formula, space group, system, method, remark, result
Li₃AuS₂, "Ibam, No. 72", electron carriers, r2SCAN+SOC, -, "S (600 K, doping 1e+18 cm⁻³) -533 uV/K; S (600 K, doping 1e+19 cm⁻³) -336 uV/K; S (600 K, doping 1e+20 cm⁻³) -155 uV/K; S (600 K, doping 1e+21 cm⁻³) -33 uV/K"
CoGa₃, "P4₂/mnm, No. 136", electron carriers, r2SCAN+SOC, "The undoped crystal's own electrons and holes change the coefficient by 10 μV/K or more up to 10²¹ per cm³ at 300 K, up to 10²¹ at 600 K and up to 10²¹ at 900 K, and the second set's often at heavier doping and lower temperature too. Those values hang on the overlap, and on giving electrons and holes the same relaxation time", "S (600 K, doping 1e+18 cm⁻³) -16 uV/K; S (600 K, doping 1e+19 cm⁻³) -16 uV/K; S (600 K, doping 1e+20 cm⁻³) -15 uV/K; S (600 K, doping 1e+21 cm⁻³) -18 uV/K"
Sr₃WO₆, "C2/m, No. 12", holes, HSE06+SOC, -, "S (600 K, doping 1e+18 cm⁻³) 802 uV/K; S (600 K, doping 1e+19 cm⁻³) 604 uV/K; S (600 K, doping 1e+20 cm⁻³) 408 uV/K; S (600 K, doping 1e+21 cm⁻³) 226 uV/K"
AgHg₂InS₄, "I4̄2m, No. 121", holes, r2SCAN+SOC, "The undoped crystal's own electrons and holes change the coefficient by 10 μV/K or more up to 10¹⁹ per cm³ at 600 K and up to 10²⁰ at 900 K, and the second set's often at heavier doping and lower temperature too. Those values, of which some even have their sign reversed, hang on the gap, and on giving electrons and holes the same relaxation time. r2SCAN usually makes a gap too narrow. HSE06 gives these bands a gap of 0.90 eV", "S (600 K, doping 1e+18 cm⁻³) -109 uV/K; S (600 K, doping 1e+19 cm⁻³) 359 uV/K; S (600 K, doping 1e+20 cm⁻³) 267 uV/K; S (600 K, doping 1e+21 cm⁻³) 118 uV/K"
Bi₄GeS₇, "Cm, No. 8", electron carriers, r2SCAN+SOC, "The undoped crystal's own electrons and holes change the coefficient by 10 μV/K or more up to 10¹⁹ per cm³ at 600 K and up to 10¹⁹ at 900 K, and the second set's often at heavier doping and lower temperature too. Those values hang on the gap, and on giving electrons and holes the same relaxation time. r2SCAN usually makes a gap too narrow. HSE06 gives these bands a gap of 0.56 eV", "S (600 K, doping 1e+18 cm⁻³) -204 uV/K; S (600 K, doping 1e+19 cm⁻³) -228 uV/K; S (600 K, doping 1e+20 cm⁻³) -90 uV/K"
Sb₈Se₉S₃, "P1̄, No. 2", electron carriers, r2SCAN+SOC, "The undoped crystal's own electrons and holes change the coefficient by 10 μV/K or more up to 10¹⁸ per cm³ at 900 K, and the second set's often at heavier doping and lower temperature too. Those values hang on the gap, and on giving electrons and holes the same relaxation time. r2SCAN usually makes a gap too narrow. In the DFT code and without spin-orbit coupling, HSE06 gives these bands a gap of 1.48 eV", "S (600 K, doping 1e+18 cm⁻³) -580 uV/K; S (600 K, doping 1e+19 cm⁻³) -382 uV/K; S (600 K, doping 1e+20 cm⁻³) -190 uV/K; S (600 K, doping 1e+21 cm⁻³) -45 uV/K"
SrAgP, "P6₃/mmc, No. 194", electron carriers, r2SCAN+SOC, "The undoped crystal's own electrons and holes change the coefficient by 10 μV/K or more up to 10¹⁸ per cm³ at 600 K and up to 10¹⁹ at 900 K, and the second set's often at heavier doping and lower temperature too. Those values, of which some even have their sign reversed, hang on the gap, and on giving electrons and holes the same relaxation time. r2SCAN usually makes a gap too narrow. HSE06 gives these bands a gap of 0.89 eV", "S (600 K, doping 1e+18 cm⁻³) -566 uV/K; S (600 K, doping 1e+19 cm⁻³) -536 uV/K; S (600 K, doping 1e+20 cm⁻³) -343 uV/K; S (600 K, doping 1e+21 cm⁻³) -163 uV/K"
BiSiF7, P21, electrons, r2SCAN+SOC, "The electrons are so heavy that they may hop rather than move in bands, which the calculation assumes", "S (600 K, doping 1e+18 cm⁻³) -780 uV/K; S (600 K, doping 1e+19 cm⁻³) -582 uV/K; S (600 K, doping 1e+20 cm⁻³) -383 uV/K; S (600 K, doping 1e+21 cm⁻³) -185 uV/K"